Simulation summary

Q: What does r²SCAN+rVV10 give for Zn2BeTe2Se (space group Cmc21)?
A: The E_f is -0.61 eV atom⁻¹.

Task: estimate the r²SCAN result for CoNiIr (space group Cmcm).
Answer: E_f 0.05 eV atom⁻¹